Calculated properties

r²SCAN gives TiCoPdSn (F-43m) a free-carrier plasma frequency of 2.20 eV, a √⟨v_F²⟩ of 2.50 ×10⁵ m/s and a ρ·λ of 27.8 ×10⁻¹⁶ Ω m².
r²SCAN predicts that orthorhombic Sc2TiNi4Ge4 (Immm) has a free-carrier plasma frequency of 2.70 eV, a √⟨v_F²⟩ of 2.62 ×10⁵ m/s, a ρ·λ of 19.8 ×10⁻¹⁶ Ω m², a minimum plasma frequency of 2.34 eV, a ħω_p (max) of 3.16 eV and a product of resistivity and electron mean free path along the most favourable axis of 16.3 ×10⁻¹⁶ Ω m².